When OsPdAs (space group F-43m) is calculated with r²SCAN+SOC, the V/N is 16 Å^3/atom.
We ran DFT (r2SCAN) on In2SSi (space group I-42d) and found that its ρ_calc is 4.426 g/cm^3, its average nearest-neighbor distance is 2.583 Å, its a-axis length is 5.965 Å, its cell length c is 12.22 Å and its mean interatomic distance between indium and its 4 nearest neighbouring atoms is 2.605 Å.